Compound, Space group, Case, Theory, Remark, Result
NaTbP4O12, P21/c, -, r²SCAN shifted to the HSE06 gap, -, refractive index at long wavelengths 1.60; electronic permittivity 2.56; refractive index at 589 nm 1.61; birefringence at long wavelengths 0.031; birefringence at 589 nm 0.032; Abbe number 80
DyBi2O4I, P4/mmm, Eu on Bi's site, r²SCAN with HSE06 band edges, further charges may be stable; 4f levels left out, transition level above valence band (0/-1) 1.62 eV; transition level below conduction band (0/-1) 0.55 eV